* beryllium telluride BeTe in P42/mnm: r²SCAN conventional cell volume (8 atoms) 190.6 Å³
* Li6MoNiAs4 in I222: r2SCAN+rVV10 conventional cell volume 406.6 Å³, number of formula units Z 2